Computed values

crystal; space group; measured; method; remark; result
Lu2Si2O7; P43212; -; r²SCAN; -; "max. phonon frequency 1084 cm-1; highest LO phonon frequency at Γ 1084 cm-1; ⟨ω_ph⟩ 451 cm-1; Debye temp. (from avg. phonon frequency) 864 K; widest phononic band gap 99 cm-1; ZPVE 83.8 meV per atom"
Cu2Mn3NiO8; R-3m; -; r2SCAN+U; may be too low, without LO-TO splitting; max. phonon frequency 624 cm-1
Sr3CaMn2O8; P4mm; -; r2SCAN+U; -; "max. phonon frequency 813 cm-1; highest LO phonon frequency at Γ 725 cm-1; ⟨ω_ph⟩ 318 cm-1; Debye temp. (from avg. phonon frequency) 611 K; widest phononic band gap 0 cm-1; ZPVE 59.2 meV per atom"
LaYO2Se; P21/m; -; r²SCAN; -; "max. phonon frequency 567 cm-1; highest LO phonon frequency at Γ 556 cm-1; ⟨ω_ph⟩ 246 cm-1; Debye temp. (from avg. phonon frequency) 472 K; widest phononic band gap 38 cm-1; ZPVE 45.8 meV per atom"
Ir3Si; I4/mcm; -; r²SCAN; -; "max. phonon frequency 455 cm-1; ⟨ω_ph⟩ 186 cm-1; Debye temp. (from avg. phonon frequency) 358 K; widest phononic band gap 83 cm-1; ZPVE 34.7 meV per atom; gravimetric heat capacity at constant volume (298 K) 0.152 J g⁻¹ K⁻¹"
barium nickel vanadate (BaNi2V2O8); R-3; -; r2SCAN+U; -; "max. phonon frequency 960 cm-1; highest LO phonon frequency at Γ 950 cm-1; ⟨ω_ph⟩ 374 cm-1; Debye temp. (from avg. phonon frequency) 717 K; widest phononic band gap 267 cm-1; ZPVE 69.6 meV per atom"
Mn2O9Sr3Ti; P-3m1; -; r2SCAN+U; -; "max. phonon frequency 820 cm-1; ⟨ω_ph⟩ 337 cm-1; Debye temp. (from avg. phonon frequency) 646 K; widest phononic band gap 154 cm-1; ZPVE 62.6 meV per atom; gravimetric heat capacity at constant volume (298 K) 0.522 J g⁻¹ K⁻¹"
AgGaSSe; Cc; -; r²SCAN; -; "max. phonon frequency 373 cm-1; highest LO phonon frequency at Γ 373 cm-1; ⟨ω_ph⟩ 165 cm-1; Debye temp. (from avg. phonon frequency) 317 K; widest phononic band gap 32 cm-1; ZPVE 30.8 meV per atom"
AlLaO8P2; P-3; -; r²SCAN; -; "max. phonon frequency 1218 cm-1; highest LO phonon frequency at Γ 1192 cm-1; ⟨ω_ph⟩ 507 cm-1; Debye temp. (from avg. phonon frequency) 973 K; widest phononic band gap 331 cm-1; ZPVE 94.4 meV per atom"
AgBaScSe3; P2_1/m; -; r2SCAN+rVV10; -; "max. phonon frequency 276 cm-1; highest LO phonon frequency at Γ 276 cm-1; ⟨ω_ph⟩ 128 cm-1; Debye temp. (from avg. phonon frequency) 245 K; widest phononic band gap 0 cm-1; ZPVE 23.8 meV per atom"
barium metatantalate (BaTa2O6); C2/m; -; r²SCAN; -; "max. phonon frequency 877 cm-1; highest LO phonon frequency at Γ 877 cm-1; ⟨ω_ph⟩ 350 cm-1; Debye temp. (from avg. phonon frequency) 670 K; widest phononic band gap 0 cm-1; ZPVE 65.0 meV per atom"
Ba2F2Se3Sn; Pnma; -; r2SCAN+rVV10; -; "max. phonon frequency 319 cm-1; ⟨ω_ph⟩ 145 cm-1; Debye temp. (from avg. phonon frequency) 279 K; widest phononic band gap 43 cm-1; ZPVE 27.0 meV per atom; gravimetric heat capacity at constant volume (298 K) 0.284 J g⁻¹ K⁻¹"
orthorhombic molybdenum monoboride; -; MoB (phase not stated): Debye temperature = 553 K (calorimetric, low-temperature specific heat); r²SCAN; -; "max. phonon frequency 732 cm-1; ⟨ω_ph⟩ 390 cm-1; Debye temp. (from avg. phonon frequency) 748 K; widest phononic band gap 181 cm-1; ZPVE 72.5 meV per atom; gravimetric heat capacity at constant volume (298 K) 0.343 J g⁻¹ K⁻¹"
Ba2BiO6V; Cmc2_1; -; r²SCAN; -; "max. phonon frequency 867 cm-1; highest LO phonon frequency at Γ 867 cm-1; ⟨ω_ph⟩ 299 cm-1; Debye temp. (from avg. phonon frequency) 574 K; widest phononic band gap 232 cm-1; ZPVE 55.7 meV per atom"
AsGaGeS; P3m1; -; r2SCAN+rVV10; -; "max. phonon frequency 340 cm-1; highest LO phonon frequency at Γ 336 cm-1; ⟨ω_ph⟩ 197 cm-1; Debye temp. (from avg. phonon frequency) 379 K; widest phononic band gap 52 cm-1; ZPVE 36.7 meV per atom"
nickel metaphosphate (NiP2O6); C2/c; -; r2SCAN+U; -; "max. phonon frequency 1360 cm-1; highest LO phonon frequency at Γ 1344 cm-1; ⟨ω_ph⟩ 531 cm-1; Debye temp. (from avg. phonon frequency) 1018 K; widest phononic band gap 106 cm-1; ZPVE 98.7 meV per atom"